DFT results

Y2TiAlN (P4/mmm) was studied in DFT (r2SCAN), where its colour CIELAB (L*) equals 75, its colour CIELAB (a*) equals 1, its colour CIELAB (b*) equals 1 and its colour CIELAB (C*) equals 1.
Within DFT (r2SCAN), LaNi₅B₂ (Immm, No. 71) is found to have a colour CIELAB (L*) of 82, a colour CIELAB (a*) of 0.00, a colour CIELAB (b*) of 4 and a colour CIELAB (C*) of 4.
Within DFT (r2SCAN), NiPdZnIn (F-43m, No. 216) is found to have a colour CIELAB (L*) of 75, a colour CIELAB (a*) of -7, a colour CIELAB (b*) of 3 and a colour CIELAB (C*) of 7.
Nb12ZnAl3 (Pmmm) was studied in DFT (r2SCAN), where its colour CIELAB (L*) equals 81, its colour CIELAB (a*) equals 1, its colour CIELAB (b*) equals 4 and its colour CIELAB (C*) equals 4.